r²SCAN+rVV10 gives monoclinic ZrAu2AsP [P21/m, no. 11] a unit-cell volume of 1418 Å³ and a number of formula units Z of 16. rVV10 gives triclinic C4H5N3O5 [P-1, no. 2] a unit cell volume of 322.3 Å³ and a number of formula units Z of 2. DFT-r2SCAN predicts that tetragonal LaPd2B2C [I4/mmm, no. 139] has a unit-cell volume (12 atoms) of 161.4 Å³ and a volume per atom of 13.45 Å³. r²SCAN+rVV10 predicts that hexagonal B2NP [P-6m2, no. 187] has a unit cell volume of 49.34 Å³, a number of formula units Z of 1 and a volume per atom of 12.34 Å³. DFT-PBEsol predicts that rhombohedral NaTaN2 [R-3m, no. 166] has a unit-cell volume (hexagonal axes, 12 atoms) of 141.9 Å³. DFT-r2SCAN gives tetragonal NbCuAuZn [P4mm, no. 99] a volume of the conventional unit cell of 60.16 Å³ and a number of formula units Z of 1. DFT-r2SCAN gives MgCd4ZnO6 [Pm] a volume of the unit cell (Z = 1) of 215.5 Å³ and a volume per atom of 17.95 Å³. DFT-r2SCAN predicts that hexagonal VSiC2 [P63mc, no. 186] has a unit cell volume (8 atoms) of 87.37 Å³. r²SCAN+D3 gives tetragonal KSb4F13 [I4/m, no. 87] a conventional cell volume of 556.6 Å³ and a number of formula units Z of 2. SevenNet-0 (machine-learned potential) predicts that monoclinic HfZr2Ti2N5 [C2/m, no. 12] has a volume of the unit cell of 224.3 Å³ and a number of formula units Z of 2. HSE06+D3 gives orthorhombic Li2(OH)I [Pnma, no. 62] a unit cell volume of 352.0 Å³ and a number of formula units Z of 4. PET-MAD-S 1.6 (machine-learned potential) predicts that PdZnAl4 [R-3m] has a unit cell volume (hexagonal axes, Z = 3) of 311.2 Å³. DFT-r2SCAN predicts that Eu2Ni2Ir [Immm] has a cell volume V (Z = 2) of 191.1 Å³ and a volume per atom of 19.11 Å³. DFT-PBE gives trigonal SnZn2O3 [P3m1, no. 156] a volume of the unit cell (12 atoms) of 172.7 Å³ and a volume per atom of 14.39 Å³. rev-vdW-DF2 gives monoclinic N [C2/c, no. 15] a unit-cell volume of 169.1 Å³, a number of atoms in the cell of 8 and a volume per atom of 21.14 Å³. PBE+D3(BJ) gives rhombohedral TaVMo2O11 [R3m, no. 160] a volume of the unit cell (hexagonal axes, Z = 3) of 668.8 Å³. MACE-MPA-0 (machine-learned potential) predicts that tetragonal Ti4IrPd3 [P4/mmm, no. 123] has a unit cell volume (Z = 1) of 124.9 Å³. DFT-PBE predicts that cubic Mg4TiSiO8 [F-43m, no. 216] has a unit cell volume of 580.6 Å³ and a number of atoms in the cell of 56. GAM predicts that tetragonal NbIrGe [P-42m, no. 111] has a unit cell volume (Z = 4) of 222.7 Å³. DFT-r2SCAN gives orthorhombic Sc3Os3Cu2Be [Imm2, no. 44] a volume of the conventional unit cell of 549.7 Å³ and a number of atoms in the cell of 36. r²SCAN+rVV10 gives C6H8B2O4 [P-1] a cell volume of 171.8 Å³, a number of formula units Z of 1 and a volume per atom of 8.590 Å³. r²SCAN+rVV10 predicts that rock-salt ScP [Fm-3m] has a unit cell volume (Z = 4) of 149.3 Å³ and a volume per atom of 18.66 Å³. DFT-r2SCAN gives Ag3As [Pm-3m] a cell volume V (4 atoms) of 121.3 Å³. vdW-DF3-opt2 predicts that tetragonal Cs5P5Se12 [P-4, no. 81] has a unit-cell volume of 1421 Å³ and a number of formula units Z of 2. SevenNet-l3i5 (machine-learned potential) predicts that tetragonal In4P3As [P-4m2, no. 115] has a cell volume V of 217.4 Å³ and a number of formula units Z of 1. r²SCAN+SOC predicts that Nb2TaMo [C2/m] has a volume of the unit cell of 138.4 Å³ and a number of atoms in the cell of 8. PBE+D3 predicts that monoclinic Zn6Te2SSe3 [C2, no. 5] has a unit cell volume (24 atoms) of 580.3 Å³. DFT-r2SCAN predicts that orthorhombic ReRh [Pmma, no. 51] has a volume of the conventional unit cell of 56.08 Å³ and a number of formula units Z of 2. DFT-PBEsol predicts that rhombohedral Ca4N2ClI [R-3m, no. 166] has a unit cell volume (hexagonal axes) of 487.2 Å³ and a number of atoms in the cell of 24. SevenNet-l3i5 (machine-learned potential) gives monoclinic TiSi2O6 [C2, no. 5] a unit cell volume of 278.6 Å³ and a number of atoms in the cell of 18. DFT-PBEsol predicts that orthorhombic AgTaS3 [Pnma, no. 62] has a cell volume V (20 atoms) of 430.9 Å³ and a volume per atom of 21.54 Å³. DFT-PBEsol gives hexagonal Mg2Co [P6222, no. 180] a volume of the unit cell of 299.4 Å³ and a number of atoms in the cell of 18.